Simulation summary

Calculations on the Hf-Cr-Ni compound HfCr2Ni9 in I4/mmm with PBE yield a total spin moment of 0.00 μB per formula unit.

Calculations on MnPtNi4 in P2/m with PBEsol (remark: another spin order may be lower) yield a magnetic moment of 5.97 μB per formula unit.

With r2SCAN, we obtain for cesium lanthanum copper selenide (CsLa2CuSe6) in C2/c a magnetic moment of 0.00 μB per formula unit.

Calculations on titanium tungsten osmium silicide (Ti4W3Os5Si6) in C2 with PBE yield a total spin moment of 0.00 μB/formula unit.